DFT results

r²SCAN+rVV10, with independent particles gives the mercury tantalum selenide Hg₂Ta₃Se₆ (space group P3m1, #156) (gap: HSE06) a thickness for OD 3 at 193 nm of 52 nm, a real part of the film's complex refractive index at 193 nm of 1.89 and a 193 nm k value of the film of 2.03.
r²SCAN shifted to the HSE06 gap + SOC gives Bi(N3)3 (space group P-1) a static index of refraction (electronic only) of 2.34, a high-frequency relative permittivity of 5.49, an index of refraction at 589 nm of 2.54, a Δn(λ → ∞) of 0.397, an optical birefringence at 589 nm of 0.465 and a direct absorption onset at α = 1 μm⁻¹ of 2.74 eV.
DFT-r2SCAN gives F substituting for C (site 1 of 3) in Ti3MoC3N (space group R3m) (1 in 12) a length of lattice vector a of 3.052 Å, a c of 30.14 Å, an average distance from the dopant site to its 6 nearest neighbors of 2.356 Å and a ΔV_atom/V_atom of 1.336 %.
BEEF-vdW gives the Ca-Zn-Sn compound CaZnSn (space group Cmc2₁, #36) a density of states N(E) averaged over approximately EF ± 0.4 eV of 0.136 states/eV per atom.
DFT-HSE06 predicts that Al₃InSb₂As₂ (space group R3m, #160) has a ΔHf of -0.38 eV atom⁻¹.
r²SCAN+rVV10 predicts that the (111) facet of gold arsenide AuAs₃ (space group I4̄2d, #122) has a surface energy γ of 0.47 J m⁻².
DFT-r2SCAN predicts that the lanthanum iron silicide LaFe₁₀Si₂ (space group Immm, #71) has a net spin moment of 1.88 μB/atom.
r²SCAN shifted to the HSE06 gap predicts that the potassium palladium indium oxide K₃PdIn₂O₆ (space group C2/m, #12) has a static index of refraction (electronic only) of 2.03, a high-frequency relative permittivity of 4.14, an index of refraction at 589 nm of 2.13, a Δn(λ → ∞) of 0.171, an optical birefringence at 589 nm of 0.214 and a direct absorption onset at α = 1 μm⁻¹ of 2.61 eV.
r²SCAN+rVV10 with HSE06 band edges gives the Ga₂AsP(100) [zincblende (110)]/K₂Se(111) interface, coincidence cell 3 a hole barrier from Ga₂AsP into K₂Se of -0.533 eV and an electron barrier from K₂Se into Ga₂AsP of -1.73 eV.
mBJ predicts that the scandium bismuth oxide ScBiO₃ (space group C2/m, #12) has a computed smallest direct gap of 3.816 eV.
DFT-PBEsol gives CsRb2I3Br6 (space group C2/m) a ΔHf of -1.14 eV atom⁻¹.
PET-OMAD-S+D3(BJ) (machine-learned potential) gives Cu2Ga2Se3Te (space group C2) a B0 of 70 GPa.